formula; symmetry; theory; result
tetragonal SrC2; I4/mmm; AM05; "volume of the conventional unit cell 112.6 Å³; number of atoms in the cell 6"
BaPtSn2; R-3m; r2SCAN+SOC; "unit-cell volume (hexagonal axes) 340.7 Å³; number of atoms in the cell 12"
CsCl-type CoFe; -; PBEsol; "cell volume 21.94 Å³; number of formula units Z 1; volume per atom 10.97 Å³"
CuMg6CoO8; P4/mmm; r2SCAN+U; "unit-cell volume 149.6 Å³; number of atoms in the cell 16; volume per atom 9.350 Å³"
Co7Pt; Fmm2; r²SCAN; "volume of the unit cell 363.8 Å³; number of atoms in the cell 32"
B11 TiAg; P4/nmm; r²SCAN; "cell volume V (Z = 2) 68.52 Å³; volume per atom 17.13 Å³"
Nb2CSe2; R-3m; r2SCAN+D3(BJ); unit cell volume (hexagonal axes, 15 atoms) 259.7 Å³
Ba3Dy2P4S16; Pbcn; AM05; "unit-cell volume 2486 Å³; number of atoms in the cell 100"
KNaAu2Se2; Amm2; HSE06; "unit cell volume 356.4 Å³; number of atoms in the cell 12"
Ag4Br3Cl; P-43m; PET-MAD-S 1.6 (machine-learned potential); "volume of the conventional unit cell 236.5 Å³; number of formula units Z 1"
TiCu2Al; F-43m; LAK; unit cell volume (Z = 4) 224.3 Å³
PbSnZnSe3; I4mm; PBEsol; "cell volume 300.0 Å³; number of atoms in the cell 12; volume per atom 25.00 Å³"
BaAsH; R3m; PBEsol; "unit cell volume (hexagonal axes) 225.8 Å³; number of formula units Z 3"
Y2ZnZrO6; P21/c; MACE-MPA-0+D3(BJ) (machine-learned potential); unit cell volume (20 atoms) 250.4 Å³
TiSnO4; Cmmm; r2SCAN+U; "volume of the unit cell 135.2 Å³; number of atoms in the cell 12; volume per atom 11.27 Å³"
Bi2Y2Te3S3; Pm; r2SCAN+rVV10; "conventional cell volume 301.6 Å³; number of formula units Z 1"